DFT results

crystal  space group  method  result
Nb5S12ScTi2  P321  r²SCAN  unit cell volume (20 atoms) 368.2 Å³
Nb2Ru  I4/mmm  PET-MAD-S 1.6 (machine-learned potential)  cell volume V 99.82 Å³; number of atoms in the cell 6; volume per atom 16.64 Å³
fcc Ir  Fm-3m  AM05  volume of the unit cell 55.88 Å³; number of atoms in the cell 4; volume per atom 13.97 Å³
CrP8Ta  C2  PET-OMat-S (machine-learned potential)  unit cell volume (20 atoms) 321.4 Å³